Calculated properties

When EuCu4Ga intermetallic in No. 65 is calculated with r2SCAN, the mean Bader basin volume (Eu) is 18.6 Å³, the mean Bader basin volume (Cu) is 14.7 Å³ and the mean Bader basin volume (Ga) is 16.8 Å³.

When C14H13N3 in No. 2 is calculated with r2SCAN+rVV10, the mean Bader basin volume (C) is 10.0 Å³, the mean Bader basin volume (H) is 6.5 Å³ and the mean Bader basin volume (N) is 16.4 Å³.

When magnesium hafnium sulfide (Mg6HfS8) in No. 225 is calculated with r2SCAN, the mean Bader basin volume (Mg) is 5.7 Å³, the mean Bader basin volume (Hf) is 11.8 Å³ and the mean Bader basin volume (S) is 29.7 Å³.

When C6H20CuMnO16 in No. 2 is calculated with r2SCAN+U+rVV10, the mean Bader basin volume (Cu) is 9.3 Å³, the mean Bader basin volume (Mn) is 10.2 Å³, the mean Bader basin volume (H) is 2.5 Å³, the mean Bader basin volume (C) is 6.1 Å³ and the mean Bader basin volume (O) is 16.0 Å³.

When Zr3Ni12Ga in P4/mmm is calculated with r2SCAN, the mean Bader basin volume (Zr) is 11.9 Å³, the mean Bader basin volume (Ni) is 12.6 Å³ and the mean Bader basin volume (Ga) is 11.3 Å³.

We ran r2SCAN+rVV10 on C12H10Br6CuN2O2 in P21/c and found that its mean Bader basin volume (N) is 14.5 Å³, its mean Bader basin volume (H) is 4.9 Å³, its mean Bader basin volume (Cu) is 11.5 Å³, its mean Bader basin volume (C) is 10.1 Å³, its mean Bader basin volume (O) is 13.8 Å³ and its mean Bader basin volume (Br) is 36.6 Å³.

When scandium nickel silicide (Sc3Ni2Si4) in No. 62 is calculated with r2SCAN, the mean Bader basin volume (Sc) is 10.9 Å³, the mean Bader basin volume (Ni) is 15.0 Å³ and the mean Bader basin volume (Si) is 18.7 Å³.

We ran r2SCAN on Mg2Au3Zn intermetallic in No. 123 and found that its mean Bader basin volume (Mg) is 5.6 Å³, its mean Bader basin volume (Au) is 26.0 Å³ and its mean Bader basin volume (Zn) is 11.8 Å³.

When K2NaCuCl5 in Cmc21 is calculated with r2SCAN+U+rVV10, the mean Bader basin volume (K) is 20.3 Å³, the mean Bader basin volume (Na) is 9.4 Å³, the mean Bader basin volume (Cu) is 12.0 Å³ and the mean Bader basin volume (Cl) is 31.8 Å³.

When C16H12Cl2F2N2 in No. 14 is calculated with r2SCAN+rVV10, the mean Bader basin volume (C) is 9.4 Å³, the mean Bader basin volume (H) is 6.7 Å³, the mean Bader basin volume (N) is 15.4 Å³, the mean Bader basin volume (Cl) is 28.1 Å³ and the mean Bader basin volume (F) is 15.7 Å³.

We ran r2SCAN+U on lithium cobalt manganese oxide (LiCoMnO4) in No. 74 and found that its mean Bader basin volume (Li) is 3.0 Å³, its mean Bader basin volume (Co) is 7.2 Å³, its mean Bader basin volume (Mn) is 6.6 Å³ and its mean Bader basin volume (O) is 12.0 Å³.

We ran r2SCAN on strontium gallium germanide (Sr3Ga2Ge4) in No. 12 and found that its mean Bader basin volume (Sr) is 20.3 Å³, its mean Bader basin volume (Ga) is 24.8 Å³ and its mean Bader basin volume (Ge) is 28.9 Å³.